Calculations on the 119Sn Mössbauer spectrum of pyrochlore Bi2Sn2O7 (space group Fd-3m) with r²SCAN yield a δ(Sn) relative to CaSnO3 or SnO2 of 0.12 mm/s, a quadrupolar splitting for Sn of -0.51 mm/s, a zz component of the Sn electric-field-gradient tensor in its principal axis system of 6.17 ×10²¹ V/m² and a ηQ(Sn) of 0.00.

With r²SCAN, we obtain for the Mössbauer hyperfine parameters of 119Sn in Ba8In2Sn (space group #12) a δ(Sn) relative to CaSnO3 or SnO2 of 2.01 mm/s, a quadrupolar splitting for Sn of 0.71 mm/s, a zz component of the Sn electric-field-gradient tensor in its principal axis system of -8.01 ×10²¹ V/m² and a ηQ(Sn) of 0.67.

Calculations on the Mössbauer hyperfine parameters of 119Sn in Co4HfSn (space group #216) with r²SCAN yield a δ(Sn) relative to CaSnO3 or SnO2 of 1.24 mm/s and a quadrupolar splitting for Sn of 0.00 mm/s.

With r²SCAN, we obtain for the Mössbauer hyperfine parameters of 119Sn in AlS5SnSr2 (space group #36) a δ(Sn) relative to CaSnO3 or SnO2 of 2.69 mm/s, a quadrupolar splitting for Sn of 0.48 mm/s, a zz component of the Sn electric-field-gradient tensor in its principal axis system of -5.72 ×10²¹ V/m² and a ηQ(Sn) of 0.35.

Calculations on the Mössbauer hyperfine parameters of 119Sn in ordered Mg7Sn0.5Si0.5 (space group #187) with r²SCAN yield a δ(Sn) relative to CaSnO3 or SnO2 of 2.26 mm/s, a quadrupolar splitting for Sn of -0.30 mm/s, a zz component of the Sn electric-field-gradient tensor in its principal axis system of 3.60 ×10²¹ V/m² and a ηQ(Sn) of 0.00.

Calculations on the 119Sn Mössbauer spectrum of K2PuSnS4 (space group P2/m) with r²SCAN+rVV10 yield a δ(Sn) relative to CaSnO3 or SnO2 of 3.56 mm/s, a quadrupolar splitting for Sn of -0.09 mm/s, a zz component of the Sn electric-field-gradient tensor in its principal axis system of 0.95 ×10²¹ V/m² and a ηQ(Sn) of 0.94.

Calculations on the Mössbauer hyperfine parameters of 119Sn in Ga6In2Sn (space group #164) with r²SCAN yield a δ(Sn) relative to CaSnO3 or SnO2 of 2.27 mm/s, a quadrupolar splitting for Sn of 0.63 mm/s, a zz component of the Sn electric-field-gradient tensor in its principal axis system of -7.55 ×10²¹ V/m² and a ηQ(Sn) of 0.00.

Calculations on the 119Sn Mössbauer spectrum of Zr5Sn3Te (space group P63/mcm) with r²SCAN yield a δ(Sn) relative to CaSnO3 or SnO2 of 1.69 mm/s, a quadrupolar splitting for Sn of -0.81 mm/s, a zz component of the Sn electric-field-gradient tensor in its principal axis system of 9.53 ×10²¹ V/m² and a ηQ(Sn) of 0.41.